Computed values

Compound	Space group	System	Theory	Result
Cs₂SrCdCl₆	Fm-3m	+0.8% (110) biaxial strain	r2SCAN	D_calc 3.441 g cm⁻³; average nearest-neighbor distance 2.888 angstrom; shortest bond length from Cs to its first coordination sphere 3.830 angstrom; maximum distance from Cs to its first-shell neighbors 3.892 angstrom; strain component in the direction normal to (110) -0.728 %
Am₂Hf₂O₇ pyrochlore	-	-	r2SCAN	distance to the convex hull 0.0 meV atom⁻¹; atomisation energy per atom 6.98 eV atom⁻¹; D_calc 10.58 g cm⁻³; heat of formation with spin-orbit effects included -3.612 eV atom⁻¹